r²SCAN run on BaPtIn [C2/m] finished: unit cell volume = 351.0 Å³, number of formula units Z = 4, volume per atom = 29.25 Å³